[r2SCAN+rVV10] Tl3LaTm2Se6 (C2/m) (remark: 4f levels left out): energy above hull = 8 meV/atom, density = 7.46 g/cm³, formation energy with spin-orbit coupling = -1.572 eV/atom